DFT results

* Ge$_2$Sn$_2$STe$_3$ (P4/mmm): PET-OMAD-S (machine-learned potential) volume of the conventional unit cell 214.2 Å³, number of formula units Z 1, volume per atom 26.78 Å³
* rubidium tribromide (RbBr$_3$) (R$\bar{3}$m): DFT-HSE06 unit-cell volume (hexagonal axes) 641.3 Å³, number of formula units Z 3, volume per atom 53.44 Å³
* MgNiP (I4/mmm): r2SCAN+rVV10 volume of the conventional unit cell (12 atoms) 166.2 Å³, volume per atom 13.85 Å³
* zirconium(IV) molybdate (ZrMo$_2$O$_8$) (Pmn2$_1$): DFT-r2SCAN unit cell volume 398.9 Å³, number of formula units Z 2, volume per atom 18.13 Å³
* Ba$_2$Ni$_5$Ge$_4$ (C2/m): PET-OMAD-S (machine-learned potential) unit cell volume (22 atoms) 408.5 Å³
* HfTi$_2$C$_2$N (P$\bar{3}$m1): DFT-PBEsol cell volume 62.91 Å³, number of formula units Z 1
* Ag$_8$Al$_7$HfTe$_{16}$ (I$\bar{4}$): HSEsol conventional cell volume 1931 Å³, number of formula units Z 2
* Ni5Be4B (P4/m): DFT-r2SCAN unit cell volume (Z = 1) 84.90 Å³
* Li$_2$WO$_3$(TeO$_3$) (R3): DFT-r2SCAN cell volume (hexagonal axes) 365.4 Å³, number of atoms in the cell 30
* Zr10Ir3Pt3 (P-62m): DFT-r2SCAN cell volume V (Z = 1) 313.4 Å³
* SnHfTa$_2$S$_8$ (P2/m): HSE06+D3(BJ) conventional cell volume (12 atoms) 240.4 Å³
* diamond-cubic germanium: PET-OMAD-S (machine-learned potential) unit cell volume (8 atoms) 182.4 Å³
* Ta4GeAs3 (Pmm2): DFT-r2SCAN cell volume V 139.4 Å³, number of formula units Z 1
* Mg2CdHgZnSe5 (Cm): DFT-PBEsol unit cell volume 524.1 Å³, number of atoms in the cell 20, volume per atom 26.20 Å³
* CrSi (Pm-3m): DFT (LDA) unit cell volume 22.46 Å³, number of formula units Z 1
* Fe$_3$As (P6$_3$/mmc): DFT-r2SCAN (remark: doubtful) volume of the unit cell 101.2 Å³, number of atoms in the cell 8, volume per atom 12.65 Å³
* CuInSeS (P$\bar{4}$): DFT-r2SCAN volume of the unit cell (Z = 4) 365.4 Å³
* Nb$_2$CrMn (Fm$\bar{3}$m): DFT-r2SCAN cell volume (16 atoms) 230.9 Å³, volume per atom 14.43 Å³
* thallium(I) orthovanadate (Tl$_3$VO$_4$) (Imm2): r2SCAN+rVV10 unit-cell volume 301.8 Å³, number of formula units Z 2, volume per atom 18.86 Å³
* La2Sc2O4SeS (Amm2): DFT-PBEsol cell volume 343.0 Å³, number of atoms in the cell 20, volume per atom 17.15 Å³
* CaBiVO$_5$ (P2$_1$/c): DFT-r2SCAN volume of the unit cell 515.5 Å³, number of formula units Z 4
* NaI (Fm-3m): PET-OMAD-S (machine-learned potential) cell volume (Z = 4) 263.2 Å³
* Ni3Au3Sn2 (P-6m2): MACE-MPA-0 (machine-learned potential) unit cell volume 132.7 Å³, number of formula units Z 1
* TiMo (Cmmm): DFT-r2SCAN cell volume V 63.42 Å³, number of atoms in the cell 4, volume per atom 15.85 Å³
* Bi$_2$MgSnO$_6$ (R3): DFT-r2SCAN conventional cell volume (hexagonal axes) 399.9 Å³, number of atoms in the cell 30
* PdAl (P213): DFT-PBE unit cell volume (8 atoms) 118.0 Å³
* MnPtP (F$\bar{4}$3m): DFT-PBE cell volume V 202.2 Å³, number of atoms in the cell 12
* La$_2$SnO$_5$ (Pnma): r2SCANh volume of the unit cell (Z = 4) 491.5 Å³
* rock-salt carborundum (Fm$\bar{3}$m): DFT (LDA) unit cell volume (8 atoms) 64.90 Å³
* Cs$_2$PaI$_2$Br$_4$ (C2/m): r2SCAN+rVV10 unit cell volume (Z = 2) 723.1 Å³
* KRbMg$_2$Sb$_2$ (P4mm): vdW-DF3-opt1 conventional cell volume 190.6 Å³, number of formula units Z 1, volume per atom 31.76 Å³
* Co2Ni2Cu (P-3m1): DFT-r2SCAN cell volume V 53.80 Å³, number of formula units Z 1